Crystal; Symmetry; Functional; Constant-pressure heat capacity at 300 K calculated with PBEsol [J/(mol K)]
BaGd2NiO5; Immm; PBEsol, quasi-harmonic to first order, at constant pressure, with the electrons' part, if any; 197.1
Ti2NiB2; Cmmm; PBEsol, quasi-harmonic to first order, at constant pressure, with the electrons' part, if any; 95.5
Hf3SnO8; P1; PBEsol, quasi-harmonic to first order, at constant pressure, with the electrons' part, if any; 230
YCoC; P42/mmc; PBEsol, quasi-harmonic to first order, at constant pressure, with the electrons' part, if any; 61.5